formula  functional  remark  threshold shift [V]  added thickness [Å]  energy per cation from its crystalline oxide [eV]
amorphous SiO$_{2}$/HfO$_{2}$ stack with an oxide layer whose cations are 75% neodymium and 25% samarium  DFT-r2SCAN  a learned potential made the glass  -0.480  2.75  -0.356